Computed values

formula, symmetry, theory, result
Cs₃LiPb₄, #63, GGA-PBE, cell volume 1575 Å³; number of formula units Z 4
Mo₂SSe₂Te, #8, HSE06+D3, cell volume V 499.8 Å³; number of formula units Z 4